Computed values

formula	symmetry	functional	result
Ga4Al3PAs6	R3m	GFN1-xTB (tight binding)	volume of the unit cell (hexagonal axes) 958.0 Å³; number of atoms in the cell 42; volume per atom 22.81 Å³
BaZrSe3	Cmc2_1	r2SCAN+rVV10	volume of the unit cell 565.6 Å³; number of formula units Z 4; volume per atom 28.28 Å³
L12 FePt3	-	EAM (force field)	volume of the unit cell (4 atoms) 55.68 Å³; volume per atom 13.92 Å³
Na2Pd3Si5	Ibam	r2SCAN	conventional cell volume (Z = 4) 672.8 Å³
beta1-Cu3Al	Fm-3m	PET-OMat-S (machine-learned potential)	volume of the unit cell (Z = 4) 198.2 Å³
Hf2ZrC2N	P3m1	PBE	unit cell volume 74.67 Å³; number of formula units Z 1
Mg4RhCu	P6_222	revTPSS	cell volume 322.6 Å³; number of formula units Z 3
BPH6	R3	r2SCAN+rVV10	cell volume (hexagonal axes, 24 atoms) 225.8 Å³; volume per atom 9.410 Å³